{"compound": "K2MnU3O11", "space_group": "R-3c", "system": "at 600 K", "method": "r2SCAN+U", "lattice contribution to the thermal conductivity parallel to a [W/m·K]": 1.4, "κ_lat (b axis) [W/m·K]": 1.4, "c-axis lattice thermal conductivity [W/m·K]": 1.4}